First-principles data

formula	space group	case	functional	result
SeI₂Br	#44	wavelength: 633, thickness: 10	r2SCAN	redness (a*) 3; b* component in CIE L*a*b* color space 0.00; C* value in CIELAB colour space 3; integrated solar absorptance A_sol of an optically flat surface 62 %; daylight transmittance at a film thickness of 10 nm 83 %; spectral width of the hyperbolic region 1.82 eV
Ba2RhO4	I4/mmm	wavelength: 633, thickness: 200	PBEsol	redness (a*) 6; b* component in CIE L*a*b* color space 0.00; C* value in CIELAB colour space 6; integrated solar absorptance A_sol of an optically flat surface 70 %; daylight transmittance at a film thickness of 200 nm 3 %; spectral width of the hyperbolic region 0.86 eV
PdAl₂	#225	wavelength: 633, thickness: 10	PBEsol	redness (a*) -6; b* component in CIE L*a*b* color space 54; C* value in CIELAB colour space 54; integrated solar absorptance A_sol of an optically flat surface 20 %; daylight transmittance at a film thickness of 10 nm 64 %; spectral width of the hyperbolic region 0.00 eV
magnesium diazide	#176	wavelength: 800, thickness: 10	PBEsol	redness (a*) 2; b* component in CIE L*a*b* color space -15; C* value in CIELAB colour space 15; integrated solar absorptance A_sol of an optically flat surface 46 %; daylight transmittance at a film thickness of 10 nm 69 %; spectral width of the hyperbolic region 0.00 eV
Na2SnBi	P4/mmm	wavelength: 633, thickness: 10	PBEsol	redness (a*) -2; b* component in CIE L*a*b* color space -1; C* value in CIELAB colour space 3; integrated solar absorptance A_sol of an optically flat surface 23 %; spectral width of the hyperbolic region 0.75 eV
SrNi₂As₂	#139	wavelength: 633, thickness: 10	PBEsol	redness (a*) 2; b* component in CIE L*a*b* color space 19; C* value in CIELAB colour space 19; integrated solar absorptance A_sol of an optically flat surface 46 %; daylight transmittance at a film thickness of 10 nm 41 %; spectral width of the hyperbolic region 0.00 eV
KBaAu₂	#225	wavelength: 633, thickness: 10	PBEsol	redness (a*) -5; b* component in CIE L*a*b* color space -20; C* value in CIELAB colour space 21; integrated solar absorptance A_sol of an optically flat surface 55 %; daylight transmittance at a film thickness of 10 nm 68 %; spectral width of the hyperbolic region 0.00 eV
LiSrPo₃	#63	wavelength: 633, thickness: 10	PBEsol	redness (a*) 20; b* component in CIE L*a*b* color space 24; C* value in CIELAB colour space 31; integrated solar absorptance A_sol of an optically flat surface 42 %; daylight transmittance at a film thickness of 10 nm 76 %; spectral width of the hyperbolic region 1.93 eV